r2SCAN meta-GGA gives ZnPt2Se3 (No. 164) a volume of the unit cell of 237.4 Å³ and a number of atoms in the cell of 12.
DFT (PBE) gives L12 Pd3Fe (Pm-3m) a cell volume V (4 atoms) of 58.89 Å³.
PET-MAD-S 1.6 (machine-learned potential) gives YAlSi (No. 109) a unit cell volume of 245.8 Å³ and a number of formula units Z of 4.
PET-OMat-S (machine-learned potential) predicts that TaZnPtNi (No. 119) has a unit-cell volume (8 atoms) of 115.8 Å³ and a volume per atom of 14.48 Å³.
r2SCAN meta-GGA predicts that Au4Ag3 (I4/mmm) has a conventional cell volume (Z = 2) of 243.8 Å³.
DFT (PBEsol) gives Al3P2As (No. 156) a unit-cell volume of 127.8 Å³, a number of atoms in the cell of 6 and a volume per atom of 21.31 Å³.
DFT (PBEsol) predicts that Na3AuO (No. 221) has a unit-cell volume of 93.88 Å³, a number of atoms in the cell of 5 and a volume per atom of 18.78 Å³.
DFT (PBE) gives LaNbO4 (P-4m2) a volume of the conventional unit cell of 77.25 Å³ and a number of atoms in the cell of 6.
DFT (PBEsol) gives PbZnSeTe (No. 160) a volume of the conventional unit cell (hexagonal axes) of 304.4 Å³ and a number of atoms in the cell of 12.
DFT (PBEsol) gives BaMgAuAg (R3m) a unit cell volume (hexagonal axes, 12 atoms) of 319.8 Å³.
HSE06 hybrid DFT predicts that MnInF6 (No. 166) has a volume of the conventional unit cell (hexagonal axes) of 294.5 Å³ and a number of formula units Z of 3.
r2SCAN meta-GGA predicts that Pd3CuIn (C2/c) has a volume of the unit cell of 304.2 Å³ and a number of formula units Z of 4.
r²SCAN+U predicts that KFePt2O6 (No. 162) has a volume of the unit cell (10 atoms) of 158.1 Å³.
DFT (PBEsol) predicts that Ba2Ag2In (No. 71) has a unit-cell volume (Z = 2) of 298.6 Å³ and a volume per atom of 29.86 Å³.
r²SCAN+rVV10 predicts that LiTlSr2Br6 (No. 146) has a cell volume V (hexagonal axes) of 1023 Å³ and a number of atoms in the cell of 30.
r2SCAN meta-GGA predicts that kesterite Cu2ZnSiS4 (I-4) has a unit cell volume of 288.0 Å³ and a number of formula units Z of 2.